BaHfSi3O9 (P-6c2) by r2SCAN shifted to the HSE06 gap => onset of direct absorption at 1 per μm 7.44 eV, calculated onset above band gap 0.96 eV, onset of direct absorption at 10 per μm 7.76 eV, direct absorption at 589 nm 0.00 per μm, efficiency of an ideal solar cell 0.5 μm thick by direct absorption 0.0 %
bismuth titanate niobate (Bi3TiNbO9) (I4mm) by r2SCAN shifted to the HSE06 gap with spin–orbit coupling => onset of direct absorption at 1 per μm 3.55 eV, calculated onset above band gap 0.75 eV, onset of direct absorption at 10 per μm 3.98 eV, direct absorption at 589 nm 0.00 per μm, efficiency of an ideal solar cell 0.5 μm thick by direct absorption 0.8 %
zinc selenite (ZnSeO3) (P21/c) by r2SCAN shifted to the HSE06 gap => onset of direct absorption at 1 per μm 5.44 eV, calculated onset above band gap 0.13 eV, onset of direct absorption at 10 per μm 5.79 eV, direct absorption at 589 nm 0.00 per μm, efficiency of an ideal solar cell 0.5 μm thick by direct absorption 0.0 %
Rb5LiNiSi2O8 (C2/c) by r2SCAN+U shifted to the HSE06 gap => onset of direct absorption at 1 per μm 5.38 eV, calculated onset above band gap 0.86 eV, onset of direct absorption at 10 per μm 6.06 eV, direct absorption at 589 nm 0.00 per μm, efficiency of an ideal solar cell 0.5 μm thick by direct absorption 0.0 %
C16H11Cl2NOS (P-1) by r2SCAN+rVV10 shifted to the HSE06 gap => onset of direct absorption at 1 per μm 3.72 eV, calculated onset above band gap 0.04 eV, onset of direct absorption at 10 per μm 4.36 eV, direct absorption at 589 nm 0.00 per μm, efficiency of an ideal solar cell 0.5 μm thick by direct absorption 0.4 %
Ca2ZnMoN4 (Pmn21) by r2SCAN shifted to the HSE06 gap => onset of direct absorption at 1 per μm 3.46 eV, calculated onset above band gap 0.10 eV, onset of direct absorption at 10 per μm 3.78 eV, direct absorption at 589 nm 0.00 per μm, efficiency of an ideal solar cell 0.5 μm thick by direct absorption 1.4 %
MgCd2WO6 (P21/c) by r2SCAN shifted to the HSE06 gap => onset of direct absorption at 1 per μm 4.36 eV, calculated onset above band gap 0.32 eV, onset of direct absorption at 10 per μm 4.51 eV, direct absorption at 589 nm 0.00 per μm, efficiency of an ideal solar cell 0.5 μm thick by direct absorption 0.0 %
CuNiF4 (Cmmm) by r2SCAN+U shifted to the HSE06 gap => onset of direct absorption at 1 per μm 3.91 eV, calculated onset above band gap 0.24 eV, onset of direct absorption at 10 per μm 4.45 eV, direct absorption at 589 nm 0.00 per μm, efficiency of an ideal solar cell 0.5 μm thick by direct absorption 0.2 %
magnesium nitride chloride (Mg2NCl) (R-3m) by r2SCAN shifted to the HSE06 gap => onset of direct absorption at 1 per μm 3.69 eV, calculated onset above band gap 0.04 eV, onset of direct absorption at 10 per μm 5.21 eV, direct absorption at 589 nm 0.00 per μm, efficiency of an ideal solar cell 0.5 μm thick by direct absorption 0.5 %
BaAg2S2 (I41/amd) by r2SCAN+rVV10 shifted to the HSE06 gap => onset of direct absorption at 1 per μm 3.20 eV, calculated onset above band gap 0.14 eV, onset of direct absorption at 10 per μm 3.55 eV, direct absorption at 589 nm 0.00 per μm, efficiency of an ideal solar cell 0.5 μm thick by direct absorption 2.7 %
V2O5 (Fdd2) by r2SCAN shifted to the HSE06 gap => onset of direct absorption at 1 per μm 4.40 eV, calculated onset above band gap 0.06 eV, onset of direct absorption at 10 per μm 4.49 eV, direct absorption at 589 nm 0.00 per μm, efficiency of an ideal solar cell 0.5 μm thick by direct absorption 0.0 %
Li5VCl8 (Cmmm) by r2SCAN+U shifted to the HSE06 gap => onset of direct absorption at 1 per μm 3.90 eV, calculated onset above band gap 0.82 eV, onset of direct absorption at 10 per μm 4.04 eV, direct absorption at 589 nm 0.00 per μm, efficiency of an ideal solar cell 0.5 μm thick by direct absorption 0.1 %
Ac2NpO6 (Pnnm) by r2SCAN shifted to the HSE06 gap => onset of direct absorption at 1 per μm 4.89 eV, calculated onset above band gap 0.83 eV, onset of direct absorption at 10 per μm 5.21 eV, direct absorption at 589 nm 0.00 per μm, efficiency of an ideal solar cell 0.5 μm thick by direct absorption 0.0 %
Na2(BrO3)(ClO3) (P21) by r2SCAN shifted to the HSE06 gap => onset of direct absorption at 1 per μm 6.54 eV, calculated onset above band gap 0.02 eV, onset of direct absorption at 10 per μm 6.57 eV, direct absorption at 589 nm 0.00 per μm, efficiency of an ideal solar cell 0.5 μm thick by direct absorption 0.0 %
Fr3Ca2H7 (I4/mmm) by r2SCAN shifted to the HSE06 gap => onset of direct absorption at 1 per μm 3.75 eV, calculated onset above band gap 0.00 eV, onset of direct absorption at 10 per μm 4.43 eV, direct absorption at 589 nm 0.00 per μm, efficiency of an ideal solar cell 0.5 μm thick by direct absorption 0.4 %
Rb6Ge2O7 (P21/c) by r2SCAN shifted to the HSE06 gap => onset of direct absorption at 1 per μm 5.21 eV, calculated onset above band gap 0.62 eV, onset of direct absorption at 10 per μm 5.89 eV, direct absorption at 589 nm 0.00 per μm, efficiency of an ideal solar cell 0.5 μm thick by direct absorption 0.0 %